Calculated properties

| formula | symmetry | functional | result |
|---|---|---|---|
| Na2CeMnCl8 | P2/m | HSE06 | magnitude of the largest Mn magnetic moment within atomic spheres 4.40 Bohr magnetons |
| Li3MnFe2(BO3)3 | #1 | r2SCAN+U | hole eff. mass (a direction) 26 m0 |